Calculated properties

r²SCAN with spin–orbit coupling run on SnKAs (space group P63mc, No. 186), negative charge carriers (e⁻) (remark: The undoped crystal's own electrons and holes change the coefficient by 10 μV/K or more up to 10¹⁸ per cm³ at 900 K, and the second set's often at heavier doping and lower temperature too. Those values hang on the gap, and on giving electrons and holes the same relaxation time. r2SCAN usually makes a gap too narrow. HSE06 gives these bands a gap of 0.87 eV) finished: maximum power factor per unit relaxation time (PF/τ) for Seebeck magnitudes ≥ 100 μV/K at 300 K = 15 ×10¹⁰ W/(m K² s)